- CaSn5Br12 (space group No. 12): r2SCAN+rVV10 calculated Eg 2.33 eV